Calculated properties

Calculations on HgCd(SCN)4 (I-4) with r2SCAN yield an energy above hull of 306 meV/atom, a cohesive energy of 4.35 eV/atom, a density of 3.16 g/cm³ and a formation energy with spin-orbit coupling of 0.151 eV/atom. In the lab, it shows a density of 3.25 g/cm³ (calculated from X-ray cell).
With r2SCAN, we obtain for Cu3 Ga2 Mg2 (C2/m) a states at the Fermi level of 0.23 per eV per atom.
Calculations on Cr1 O6 Sn2 (P42/mnm) (under uniaxial strain of -2.4% in the [110] direction, other dimensions fixed) with HSE06 yield a calculated band gap of 2.24 eV.
Calculations on Ta1 W2 (Cmcm) with PET-OMAD-S (machine-learned potential) yield a lowest optical phonon at the zone centre (negative if imaginary) of 110.6 cm⁻¹.
With r2SCAN+rVV10, we obtain for Cs2 Hf1 S6 Sc2 (C2/m) an electron density of states mass of 1.3 m_e, an effective density of conduction states at 300 K of 3.6e+19 per cm³, a distance to the next conduction band of 0.42 eV, a hole mass of 0.71 m_e, a hole density of states mass of 2.1 m_e and an effective density of valence states at 300 K of 7.7e+19 per cm³.
With MS-B86bl, we obtain for CsCdGaCl6 (P312) a formation energy of -1.25 eV/atom.
With r2SCAN+rVV10, we obtain for As1 Bi1 Sr3 (Pmmn) (absolute temperature 300 K) a lattice thermal conductivity (a) of 0.71 W/(m K), a lattice thermal conductivity (b) of 0.66 W/(m K) and a lattice thermal conductivity (c) of 0.50 W/(m K).
Calculations on Pt1 Ru1 (P-6m2) with PBEsol yield a formation energy of 0.12 eV/atom.
Calculations on Pt7 Sb1 (Fm-3m) with r2SCAN with the coupling to phonons yield a Sommerfeld coefficient γ in r2SCAN of 41.60 mJ/(mol K²).
Calculations on amorphous Hf41Zr32Al27 oxide with r2SCAN+rVV10 (remark: a learned potential made the glass) yield a harmonic heat capacity (100 K) of 0.140 J/(g K), a harmonic heat capacity (150 K) of 0.221 J/(g K), a harmonic heat capacity (200 K) of 0.287 J/(g K), a harmonic heat capacity (250 K) of 0.338 J/(g K), a harmonic heat capacity (300 K) of 0.375 J/(g K) and a harmonic heat capacity (400 K) of 0.424 J/(g K).
With r2SCAN, we obtain for AuIrS2 (P63/mmc) an electrons per atom (filled shells, Au 5d) of 9.6, a band centre from the valence band top (filled shells, Au 5d) of -3.21 eV, an electrons per atom (filled shells, Ir 5d) of 7.6, a band centre from the valence band top (filled shells, Ir 5d) of -2.72 eV, an electrons per atom (filled shells, S 3p) of 4.4 and a band centre from the valence band top (filled shells, S 3p) of -4.46 eV.
Calculations on a film of CuAlS2 (110) [I-42d] on LaAlO3 (11-20) [R-3c] with r2SCAN+rVV10 yield a work of separation of 1.68 J/m², a shortest distance across of 1.87 Å and an interface dipole of 1.51 eV.
With r2SCAN+rVV10, we obtain for CoIr2S5 (Pmn21) a density of 7.50 g/cm³, an energy above competing phases of 41 meV/atom, a cohesive energy of 4.94 eV/atom and a states at Fermi level of 0.12 per eV per atom.
Calculations on Ba4 F1 Sb1 Te2 (I4/mmm) with HSE06 yield a calculated band gap of 1.09 eV.
With r2SCAN, we obtain for CoIr6Pt (C2/m) a magnetic moment of 0.31 μB/atom.
With r2SCAN + spin-orbit coupling, we obtain for BaMg3Sn2 (C2/m) (remark: The undoped crystal's own electrons and holes change the coefficient by 10 μV/K or more up to 10²¹ per cm³ at 300 K, up to 10²¹ at 600 K and up to 10²¹ at 900 K, and the second set's often at heavier doping and lower temperature too. Those values hang on the overlap, and on giving electrons and holes the same relaxation time. r2SCAN can close a real gap. HSE06 gives these bands no gap) a undoped conductivity over relaxation time (third, 300 K) of 52 ×10¹⁸ per Ω m s, a undoped conductivity over relaxation time (third, 600 K) of 50 ×10¹⁸ per Ω m s and a undoped conductivity over relaxation time (third, 900 K) of 47 ×10¹⁸ per Ω m s.